Computed values

Formula; Symmetry; Theory; Energy above hull [meV/atom]; Cohesive energy [eV/atom]; Density [g/cm³]
Ba8RhP3Cl4; #166; r²SCAN+rVV10; 0.0; 4.29; 4.36